DFT results

When YPt2B2C in I4/mmm is calculated with r2SCAN meta-GGA, the avg. Im ε_inter for λ from 800 to 2500 nm is 10.
We ran r²SCAN with HSE06 band edges on a copper interstitial in Cu3PSe3S in Cm (under the most favorable growth conditions for the defect) and found that its defect formation enthalpy with the Fermi energy at midgap is 1.35 eV.
We ran r2SCAN meta-GGA on Pd3PtAg3 in R-3 and found that its N(E_F) including spin-orbit coupling is 0.71 per eV per atom.
We ran r2SCAN meta-GGA on Y2FeGa8 in P4/mmm and found that its principal component of the electric field gradient at the yttrium site is -0.28 ×10²¹ V/m², its EFG asymmetry (Y) is 0.00, its principal component of the electric field gradient at the iron site is 0.97 ×10²¹ V/m² and its EFG asymmetry (Fe) is 0.00.